Computed values

AlAuTi (#216), temperature: 300, bands: hse06, carriers: electrons, doping: 19 by AMSET without the carriers' screening of phonons (r2SCAN's bands fitted to HSE06's, with spin-orbit coupling) → μ_e (AMSET, 300 K) 251 cm²/Vs, AMSET electron mobility along the second-best axis at 300 K 251 cm²/Vs, polar optical phonon (POP) fraction of intrinsic electron scattering at 300 K 96 %, intrinsic electron–polar-phonon scattering rate at 300 K 9.3 per ps, AMSET carrier mobility at an n-type doping level of 10¹⁹ cm⁻³ and T = 300 K 135 cm²/Vs, σ (AMSET, n_e = 10¹⁹ cm⁻³, T = 300 K) 216 S/cm
Pb4Te2SeS (#166), temperature: 300, bands: hse06, carriers: electrons, doping: 19 by AMSET without the carriers' screening of phonons (r2SCAN's bands fitted to HSE06's, with spin-orbit coupling) → μ_e (AMSET, 300 K) 676 cm²/Vs, AMSET electron mobility along the second-best axis at 300 K 671 cm²/Vs, polar optical phonon (POP) fraction of intrinsic electron scattering at 300 K 99 %, intrinsic electron–polar-phonon scattering rate at 300 K 33.6 per ps, AMSET carrier mobility at an n-type doping level of 10¹⁹ cm⁻³ and T = 300 K 479 cm²/Vs, σ (AMSET, n_e = 10¹⁹ cm⁻³, T = 300 K) 768 S/cm